First-principles data

r2SCAN+rVV10 shifted to the HSE06 gap run on Tl₃La₂HoS₆ (C2/m, no. 12) finished: refractive index at 589 nm (along b) = 2.71, refractive index at 589 nm (along a) = 2.71, refractive index at 589 nm (perpendicular to the ab plane) = 2.75
r2SCAN+rVV10 shifted to the HSE06 gap run on Na₂CaCdSb₂ (Pmc2₁, no. 26) finished: refractive index at 589 nm (along a) = 4.14, refractive index at 589 nm (along b) = 4.10, refractive index at 589 nm (along c) = 4.08
r2SCAN+U+rVV10 shifted to the HSE06 gap run on InTi₂I₆ (C2, no. 5) finished: refractive index at 589 nm (at 34° from a) = 2.24, refractive index at 589 nm (at 34° from c) = 2.35, refractive index at 589 nm (along b) = 2.45
r2SCAN+rVV10 shifted to the HSE06 gap run on Na2O2·8H2O (C2/c) finished: refractive index at 589 nm (along b) = 1.47, refractive index at 589 nm (at 46° from a) = 1.48, refractive index at 589 nm (at 18° from c) = 1.48